First-principles data

C5 Hf8 N3 in R-3m was studied in r2SCAN, where its heat capacity at 50 K and constant volume equals 58 J/(mol K), its heat capacity at 100 K and constant volume equals 142 J/(mol K), its heat capacity at 200 K and constant volume equals 245 J/(mol K), its heat capacity at 298 K and constant volume equals 306 J/(mol K), its heat capacity at 600 K and constant volume equals 370 J/(mol K) and its heat capacity at 1000 K and constant volume equals 389 J/(mol K).
Co1 Hf4 Zr1 in P4/mmm was studied in PBEsol+DMFT, where its Sommerfeld parameter γ equals 16.764 mJ/(mol K²).
Al1 Ga1 Mn1 O4 in Cmcm was studied in r2SCAN+U, where its heat capacity at 50 K and constant volume equals 15.4 J/(mol K), its heat capacity at 100 K and constant volume equals 48.3 J/(mol K), its heat capacity at 200 K and constant volume equals 98.0 J/(mol K), its heat capacity at 298 K and constant volume equals 126.7 J/(mol K), its heat capacity at 600 K and constant volume equals 158.9 J/(mol K) and its heat capacity at 1000 K and constant volume equals 168.7 J/(mol K).
Ge1 Ni1 Ti1 in P4/nmm was studied in PBEsol+DMFT, where its Sommerfeld parameter γ equals 4.809 mJ/(mol K²).
Within r2SCAN+rVV10, CH glass (atomic ratio C:H = 79:21, mass density 2.713 g cm⁻³) (remark: a learned potential made the glass; the glass is under strong stress) is found to have a vibrational entropy at 300 K of 0.433 k_B per atom and a vibrational zero-point energy of 208 meV atom⁻¹.
Within r2SCAN, Al1 Hf1 Mo1 in Amm2 is found to have a hull distance of 11 meV atom⁻¹, a cohesive energy of 5.55 eV per atom, an electronic DOS g(EF) of 0.77 per eV per atom, an unenhanced Sommerfeld coefficient γ of 5.46 mJ/(mol K²), a density ρ of 9.53 g/cm3 and a formation energy E_f calculated with spin–orbit coupling (SOC) of -0.355 eV per atom.
Au1 Hf4 Rh1 in P4/mmm was studied in PBEsol+DMFT, where its Sommerfeld parameter γ equals 8.052 mJ/(mol K²).
B1 La1 Ni4 in P6/mmm was studied in r2SCAN, where its vib. entropy (50 K) equals 14.4 J/(mol K), its vib. entropy (100 K) equals 54.0 J/(mol K), its vib. entropy (200 K) equals 123.6 J/(mol K), its vib. entropy (298 K) equals 174.0 J/(mol K), its vib. entropy (600 K) equals 271.8 J/(mol K) and its vib. entropy (1000 K) equals 346.8 J/(mol K).